Computed values

r²SCAN+rVV10 with HSE06 band edges run on film of PaN(110) on cubic CdS(110) (remark: this method failed a lab check: a barrier's change between two metals on one substrate) finished: n-type Schottky barrier = 0.01 eV, p-type Schottky barrier = 2.10 eV
PBEsol run on Ca2HfZrSb2P2 (P2/m) finished: vL (polycrystal) = 4.667 km s⁻¹, aggregate shear-wave velocity VS = 2.677 km s⁻¹, Debye temperature from elastic constants = 307.7 K
r²SCAN+rVV10 run on monoclinic Mn2Se6Ta (C2/m) finished: bulk modulus B0 = 36 GPa
r²SCAN+SOC run on monoclinic GaI4NaRb2 (P2/m) finished: valence-band spin splitting = 0.00 meV, VB spin-splitting coefficient α = 0.00 eV Å, conduction band spin-splitting energy = 0.00 meV, conduction-band spin-splitting coefficient α = 0.00 eV Å
r²SCAN, harmonic run on Hf2Au (I4/mmm) finished: highest phonon frequency calculated with r2SCAN = 169 1/cm, min. cell-doubling phonon freq. (r2SCAN, imaginary as negative) = 31 1/cm, upper-to-lower edge frequency ratio of the lowest phonon band gap (r2SCAN, 1 if no gap) = 1, one-dimensional root-mean-square displacement of gold at 0 K from r2SCAN = 0.03888 Å, gold phonon band centre ωav (r2SCAN) = 63 1/cm, mean force constant of Au (r2SCAN) = 53 N/m
HSE06 run on cubic MnRuSiV (F-43m) finished: theoretical band gap = 0.29 eV
HSE06+SOC run on hexagonal AgAuIn2O4 (P-6m2) finished: Seebeck coefficient S (undoped, DOS scattering, 600 K) = -471 uV/K, Seebeck coefficient S (undoped, DOS scattering, 900 K) = -315 uV/K
r²SCAN run on TaNi3Pd2 (Cmmm) finished: C44 = 108 GPa, C55 = 128 GPa, C66 = 100 GPa